Simulation summary

Ti2Cr7FeAs6S2 (#2) | GGA-PBEsol (remark: the magnetic order is undecided) | total spin moment 1.64 μB per formula unit
IrCo2Ni8 (#12) | r²SCAN | total spin moment 10.22 μB per formula unit
TiYSc2O6 (#123) | GGA-PBEsol (remark: another spin order may be lower) | total spin moment 1.0 μB per formula unit
VFeCu4 (#65) | DFT-LDA | total spin moment 0.00 μB per formula unit
Tm2BeSi3 (#69) | r²SCAN (remark: 4f moments left out) | total spin moment 0.00 μB per formula unit
Li3CoF5 (P21) | r2SCAN+U | total spin moment 0.00 μB per formula unit
Ba5SrTe2O12 (#88) | r2SCAN+rVV10 | total spin moment 0.00 μB per formula unit
Pt2BiSb (P-6m2) | rev-vdW-DF2 | total spin moment 0.00 μB per formula unit